Calculations on PaCs2Se3 (#63) with r²SCAN+rVV10 yield a distance to the convex hull of 73 meV per atom, a cohesive energy (E_coh) of 4.30 eV per atom, a theoretical density of 4.97 g/cm^3 and a formation energy with SOC of -1.552 eV per atom.
Calculations on Zn2Nb3 (#139) with r²SCAN+SOC yield a D(E) averaged from about 0.2 eV below to about 0.2 eV above E_F of 0.760 states/eV per atom.
With r2SCAN, we obtain for InZrHfC (#160) a 5d orbital population per Hf atom (occupied states) of 2.9, a 4d orbital population per Zr atom (occupied states) of 2.9, an E_F-referenced center of mass of the occupied Zr 4d partial DOS of -2.37 eV, a 5s orbital population per In atom (occupied states) of 1.2, an E_F-referenced center of mass of the occupied In 5s partial DOS of -5.29 eV and a 5p orbital population per In atom (occupied states) of 2.2.
Calculations on electron carriers in olivine ScLiGeO4 with r²SCAN + SOC yield a Seebeck coefficient at 600 K and a carrier concentration of 1e+18 cm⁻³ of -530 μV/K, a Seebeck coefficient at 600 K and a carrier concentration of 1e+19 cm⁻³ of -334 μV/K, a Seebeck coefficient at 600 K and a carrier concentration of 1e+20 cm⁻³ of -155 μV/K and a Seebeck coefficient at 600 K and a carrier concentration of 1e+21 cm⁻³ of -66 μV/K.